Calculated properties

ZrNiGe (P4/nmm) (at 15 GPa) was studied in PBEsol+DMFT, where its electronic heat capacity coefficient equals 5.019 mJ/(mol K²). Within r²SCAN+U, CoPtF6 (P-31c, #163) is found to have a vibrational entropy at 50 K of 14.4 J/(mol K), a vibrational entropy at 100 K of 49.6 J/(mol K), a vibrational entropy at 200 K of 122.4 J/(mol K), a vibrational entropy at 298 K of 182.4 J/(mol K), a vibrational entropy at 600 K of 306.4 J/(mol K) and a vibrational entropy at 1000 K of 404.8 J/(mol K). ZrPt3Zn2 (P-3m1) was studied in r2SCAN, where its ΔE_hull equals 78 meV atom⁻¹, its cohesive energy (E_coh) equals 5.06 eV/atom, its density of states at the Fermi energy equals 0.33 per eV per atom, its Sommerfeld parameter γ from the bare DOS at EF equals 4.74 mJ/(mol K²), its density equals 14.07 g/cm3 and its spin-orbit-corrected formation energy per atom equals -0.754 eV/atom. Sr4CrMoO8 (C2/m, #12) was studied in r²SCAN+U, where its constant-volume heat capacity at 50 K equals 50 J/(mol K), its constant-volume heat capacity at 100 K equals 136 J/(mol K), its constant-volume heat capacity at 200 K equals 238 J/(mol K), its constant-volume heat capacity at 298 K equals 284 J/(mol K), its constant-volume heat capacity at 600 K equals 329 J/(mol K) and its constant-volume heat capacity at 1000 K equals 342 J/(mol K). Within r2SCAN, Ba2AgZn (Amm2, #38) is found to have a ΔE_hull of 20 meV atom⁻¹, a cohesive energy (E_coh) of 2.31 eV/atom, a density of states at the Fermi energy of 0.82 per eV per atom, a Sommerfeld parameter γ from the bare DOS at EF of 7.76 mJ/(mol K²) and a density of 5.16 g/cm3. MgTi3Co4 (R-3m, #166) was studied in PBEsol+DMFT, where its electronic heat capacity coefficient equals 34.872 mJ/(mol K²). wurtzite MgSe (P63mc) was studied in r2SCAN, where its third-law entropy at 298.15 K equals 64.40 J/(mol K). In experiments on MgSe (phase not stated), the standard entropy is 62.8 J/(mol K) (298 K). B2 ScRu was studied in PET-OMAD-S (machine-learned potential), where its mean coefficient of linear thermal expansion at T = 300 K equals 8.946 10⁻⁶/K, its Gruneisen gamma at 300 K equals 1.545, its Cp (300 K) equals 47.28 J/(mol K) and its third-law entropy at 298.15 K equals 62.32 J/(mol K).